DFT results

## AgAlMg [Pnma]
DFT-r2SCAN results
energy above hull: 27 meV/atom
cohesive energy: 2.85 eV/atom
states at Fermi level: 0.28 per eV per atom
unenhanced Sommerfeld coefficient: 2.01 mJ/(mol K²)
density: 4.83 g/cm³

## CaMg₂Sb₂ [P3̄m1], at 2 GPa
DFT-PBEsol results
entropy at 298.15 K: 173.05 J/(mol K)

## Co₇Ti [Fm3̄m], -0.75% biaxial strain in the (001) plane
PBEsol+DMFT results
electronic heat capacity coefficient γ: 47.488 mJ/(mol K²)

## SrTaGe3 [P63/mmc]
DFT-r2SCAN results
energy above hull: 46 meV/atom
cohesive energy: 4.71 eV/atom
states at Fermi level: 0.24 per eV per atom
unenhanced Sommerfeld coefficient: 2.85 mJ/(mol K²)
density: 7.67 g/cm³
formation energy with spin-orbit coupling: -0.433 eV/atom

## Al₃AuRu₂ [Cmmm]
PBEsol+DMFT results
electronic heat capacity coefficient γ: 2.730 mJ/(mol K²)

## (100)-oriented N₅Nb₄ surface [I4/m], 3.4 Å film
PBEsol+DMFT results
electronic heat capacity coefficient γ: 7.398 mJ/(mol K²)

## FeSn with 4/12 substitution of Fe atoms by Ni and 4/12 substitution of Sn atoms by Zn
DFT-r2SCAN results
remark: it fails the test of stability
volume change on forming from the elements: -2.53 %
heat of formation: -0.0088 eV/atom
energy above competing phases: 0.1021 eV/atom

## ordered Cd₀.₇₅Zn₀.₂₅Te [P4̄3m]
r2SCAN+rVV10, harmonic results
top of the phonon spectrum by r2SCAN: 182 cm⁻¹
vibrational entropy at 298 K by r2SCAN: 91.8 J/(mol K)
most imaginary phonon (negative, or 0 if there is none) by r2SCAN: 0 cm⁻¹
root-mean-square displacement of Te along one axis at 0 K by r2SCAN: 0.0419 Å
mean frequency of Te's vibrations by r2SCAN: 110 cm⁻¹
mean force constant of Te by r2SCAN: 110 N/m